r2SCAN with the coupling to phonons run on Tc7MoZr4 [P-3m1, trigonal], spin-orbit: if heavy finished: Sommerfeld coefficient γ in r2SCAN, with any correction for spin-orbit coupling = 61.77 mJ/(mol K²)
DFT-r2SCAN run on PtCr3B3 [Cmcm, orthorhombic] finished: net moment = 0.0 μB/atom
DFT-r2SCAN run on Cr5S8 [C2/m] finished: volume = 17 Å³/atom
r2SCAN+rVV10 run on zinc-blende HgTe, (211)-oriented surface finished: surface energy = 0.3 J/m2